Calculated properties

compound	space group	case	method	surface formation energy [J m-2]
monoclinic K2NiZr2F12·6H2O (100) surface	P2_1/c	terminated by F over H	r²SCAN+U	0.20